Compound  Space group  System  Functional  Remark  Result
Cu2CdSnTe3Se  Cm, monoclinic  n-type conduction  HSE06 + spin-orbit coupling  -  Seebeck coefficient S at T = 300 K and doping concentration 1e+18 cm⁻³ -321 uV/K; Seebeck coefficient S at T = 300 K and doping concentration 1e+19 cm⁻³ -142 uV/K; Seebeck coefficient S at T = 300 K and doping concentration 1e+20 cm⁻³ -46 uV/K
Ba2NiRhBi4  Amm2, orthorhombic  -  r²SCAN+rVV10  -  ratio of absorption cross-section to particle volume for a small sphere suspended in water at wavelengths of 400 to 700 nm 20 μm²/μm³; ratio of absorption cross-section to particle volume for a small sphere suspended in water at wavelengths of 700 to 1350 nm 7.6 μm²/μm³
Fr3Ag3Sb2  R-3m  -  N12  -  formation energy per atom -0.2 eV atom⁻¹
MgBeZn2O4  I-42m, tetragonal  -  DSH  -  calculated largest energy gap near the Fermi level 5.372 eV; calculated highest occupied to lowest unoccupied eigenvalue gap 5.372 eV
Y5Sn3 on c-BN(110)  -  -  r²SCAN with HSE06 band edges  this method failed its lab check  electron injection barrier 2.50 eV; hole injection barrier 3.28 eV
K2PdBr5  I4mm, tetragonal  -  r²SCAN+rVV10 shifted to the HSE06 gap  -  long-wavelength refractive index 2.33; high-frequency relative permittivity 5.44; 589 nm refractive index 2.78; birefringence Δn at long wavelengths 0.405; birefringence at 589 nm 0.558; direct absorption onset at α = 1 μm⁻¹ 1.30 eV
O3-NaCoO2  -  -  r²SCAN+U  -  surface energy weighted by Wulff facet area fractions 1.19 J m-2; Wulff area fraction of the main facet family 89 %; ECS flatness 1.01; elongation of the Wulff polyhedron 1; sphericity Ψ of the equilibrium particle shape 0.83; formation energy of a 5 nm nanoparticle -1.433 eV atom⁻¹
ScInSb2S6  R3m  -1.5% biaxial strain in the (0001) plane  HSE06  -  calculated VBM–CBM gap 1.0 eV